DFT results

Zn2Sc3AlO8 [R-3m, no. 166] was studied in rigid-ion Morse (force field), where its cell volume V (hexagonal axes) equals 473.4 Å³ and its number of formula units Z equals 3.
CaEuBi [I4/mmm, no. 139] was studied in r2SCAN+rVV10, where its unit-cell volume equals 406.3 Å³ and its number of formula units Z equals 4.
Within BLYP, DyNiSb [F-43m, no. 216] is found to have a conventional cell volume of 270.6 Å³, a number of atoms in the cell of 12 and a volume per atom of 22.55 Å³.
FeV2S6 [C2/m, no. 12] was studied in rev-vdW-DF2, where its volume of the unit cell equals 302.0 Å³, its number of atoms in the cell equals 18 and its volume per atom equals 16.78 Å³.